DFT results

Calculations on substitutional Gd on the Bi site in Bi2Mg4O9 [P-3c1] with r²SCAN with HSE06 band edges (remark: further charges may be stable) yield a reorganization energy for hole capture by the q = -1 defect of 0.38 eV, an average phonon energy for hole capture in charge state -1 of 54 meV and a Huang–Rhys factor S (lower bound, hole capture, q = -1) of 7.0. With r²SCAN with HSE06 band edges, we obtain for W on C's site in 4H-SiC [P63mc] (site 2b at 1/3 2/3 0.44) (remark: further charges may be stable) a d_FC (electron capture, initial charge state +2) of 0.78 eV, an average phonon energy for electron capture in charge state +2 of 36 meV, a lower bound to the Huang-Rhys S factor for electron capture at a centre in charge state +2 of 21.4, a classical barrier for nonradiative electron capture in the +2 charge state of 0.36 eV and a free-to-bound emission peak (radiative electron capture, initial q = +2) of 1.05 eV. Calculations on Cu on C's site in C [Fd-3m] with r²SCAN with HSE06 band edges yield a d_FC (electron capture, initial charge state 0) of 0.17 eV, an average phonon energy for electron capture in charge state 0 of 106 meV and a lower bound to the Huang-Rhys S factor for electron capture at a centre in charge state 0 of 1.6.